Calculations on rhombohedral PtPd₃ (space group R3̄m) with HSE12s yield a unit cell volume (hexagonal axes, Z = 3) of 178.4 Å³ and a volume per atom of 14.87 Å³.

Calculations on monoclinic LiAg₂UCl₈ (space group P2/m) with r2SCAN+rVV10 yield a cell volume V (Z = 1) of 296.2 Å³.